Computed values

r²SCAN+rVV10 run on BiCuSeCl2 (Cmcm, #63) finished: total spin moment = 0.00 μB per formula unit
DFT (r2SCAN) run on Y3Co6Al2 (Im-3m, #229) finished: total magnetic moment per formula unit = 6.65 μB